DFT results

## α-Zn2V2O7
DFT (r2SCAN) results
unit-cell volume (44 atoms): 579.9 Å³

## cubic Cu1 Ni1 Pd1 Sn1 [F-43m]
PET-OMat-S (machine-learned potential) results
unit-cell volume: 234.5 Å³
number of atoms in the cell: 16
volume per atom: 14.66 Å³

## hexagonal Al1 Mn1 Nb1 [P63/mmc]
DFT (PBEsol) results
unit-cell volume: 87.97 Å³
number of formula units Z: 2
volume per atom: 14.66 Å³

## tetragonal Fe1 Ir4 Mn1 [P4/mmm]
DFT (PBE) results
unit-cell volume (Z = 2): 164.0 Å³
volume per atom: 13.67 Å³

## rhombohedral Mg45 Sc1 Y12 [R3m]
DFT (r2SCAN) results
unit-cell volume (hexagonal axes): 4329 Å³
number of atoms in the cell: 174

## MgNbMoO6 [P42nm]
r²SCAN+U results
unit-cell volume: 202.1 Å³
number of formula units Z: 2

## cubic Laves phase Au2Pb
DFT (LDA) results
unit-cell volume: 490.4 Å³
number of atoms in the cell: 24

## orthorhombic Co1 Ge1 Te1 [Pbca]
DFT (r2SCAN) results
unit-cell volume (Z = 8): 426.2 Å³
volume per atom: 17.76 Å³